Simulation summary

Calculations on La3Cu (P4/mmm) with DFT (PBEsol) yield a unit cell volume of 112.8 Å³ and a number of atoms in the cell of 4.

Calculations on monoclinic wolframite ScNbO4 with MACE-MPA-0 (machine-learned potential) yield a unit cell volume (12 atoms) of 144.8 Å³.

Calculations on WTaGeSi3 (Cm) with DFT (PBEsol) yield a volume of the unit cell of 171.4 Å³ and a number of atoms in the cell of 12.

With DFT (PBEsol), we obtain for SrPt2Si (P6222) a unit-cell volume (Z = 3) of 238.3 Å³.

With SevenNet-l3i5 (machine-learned potential), we obtain for MnCu3Te2Se2 (Cmm2) a cell volume (16 atoms) of 373.9 Å³.

Calculations on Zn3S2Se (Imm2) with PET-MAD-S 1.6+D3(BJ) (machine-learned potential) yield a volume of the conventional unit cell (Z = 2) of 243.0 Å³.

With PET-MAD-S 1.6 (machine-learned potential), we obtain for AlGa3P2Sb2 (Pm) a unit cell volume (8 atoms) of 194.9 Å³.

Calculations on AlB2-type VB2 (P6/mmm) with DFT (PBE) yield a unit-cell volume of 23.67 Å³ and a number of formula units Z of 1.

With r2SCAN meta-GGA, we obtain for MnCo2Bi3S6 (C2/m) (remark: doubtful) a unit cell volume of 494.2 Å³ and a number of formula units Z of 2.

With SCAN, we obtain for VCr3 (Fm-3m) a volume of the conventional unit cell (Z = 4) of 184.2 Å³ and a volume per atom of 11.51 Å³.

Calculations on BeO2 (Pa-3) with r²SCAN+D3(BJ) yield a unit cell volume of 77.42 Å³ and a number of formula units Z of 4.

Calculations on CaAl2Si2-type BaCd2As2 (P-3m1) with PET-OMat-S (machine-learned potential) yield a volume of the conventional unit cell (Z = 1) of 142.3 Å³ and a volume per atom of 28.46 Å³.

Calculations on MgPtPdSn (F-43m) with r2SCAN meta-GGA yield a unit cell volume (Z = 4) of 267.8 Å³ and a volume per atom of 16.73 Å³.

With DFT (PBEsol), we obtain for Sc2TeSe (R-3m) a cell volume V (hexagonal axes) of 263.7 Å³ and a number of formula units Z of 3.

Calculations on GaScIn2O6 (R3) with DFT (PBEsol) yield a unit cell volume (hexagonal axes) of 350.7 Å³ and a number of atoms in the cell of 30.

With optB88-vdW, we obtain for Fe2B2O5 (P-1) a cell volume V of 175.3 Å³ and a number of formula units Z of 2.

With r²SCAN+SOC, we obtain for CsInS2 (C2/c) a volume of the conventional unit cell of 565.3 Å³ and a number of atoms in the cell of 16.

Calculations on CuBe2BSe4 (I-42m) with r2SCAN meta-GGA yield a volume of the unit cell (Z = 2) of 272.6 Å³ and a volume per atom of 17.04 Å³.

Calculations on Ca2SeF2 (P-3m1) with r2SCAN meta-GGA yield a conventional cell volume (5 atoms) of 92.13 Å³.

With DFT (PBEsol), we obtain for Pb2STe (P-1) a cell volume of 232.9 Å³ and a number of formula units Z of 2.

Calculations on Zr3Be4Te (P-6m2) with r2SCAN meta-GGA yield a cell volume (Z = 1) of 130.5 Å³.

With DFT (PBEsol), we obtain for Sr2CuWO6 (Fm-3m) a cell volume V (40 atoms) of 491.9 Å³ and a volume per atom of 12.30 Å³.

Calculations on NaBaCoH6 (F-43m) with HSE06 hybrid DFT yield a unit-cell volume of 432.3 Å³ and a number of formula units Z of 4.

With r2SCAN meta-GGA, we obtain for Y2Zn3Si (Pmc21) a unit cell volume (12 atoms) of 233.9 Å³.

With r2SCAN meta-GGA, we obtain for Ta2Cr3Fe (R-3m) a cell volume (hexagonal axes, Z = 3) of 245.0 Å³.

Calculations on Ta4CoSi (I422) with MACE-MPA-0 (machine-learned potential) yield a unit cell volume (Z = 2) of 189.8 Å³ and a volume per atom of 15.81 Å³.

Calculations on fluorite-type LuH2 (Fm-3m) with MACE-MPA-0 (machine-learned potential) yield a conventional cell volume of 125.7 Å³, a number of atoms in the cell of 12 and a volume per atom of 10.47 Å³.

Calculations on Pb(IO3)F (Pca21) with r²SCAN+rVV10 yield a cell volume V (Z = 4) of 375.1 Å³.

Calculations on AgInSe2 (R-3m) with r²SCAN+rVV10 yield a cell volume V (hexagonal axes, 12 atoms) of 265.9 Å³.

With PET-MAD-S 1.6 (machine-learned potential), we obtain for BAl6PAs6 (Imm2) a unit-cell volume (28 atoms) of 593.6 Å³ and a volume per atom of 21.20 Å³.

Calculations on Ti6NiTe2 (P-62m) with r2SCAN meta-GGA yield a cell volume V (Z = 1) of 156.2 Å³ and a volume per atom of 17.35 Å³.

With r2SCAN meta-GGA, we obtain for PbSrSn2O6 (Fm-3m) a cell volume V (Z = 4) of 541.0 Å³ and a volume per atom of 13.53 Å³.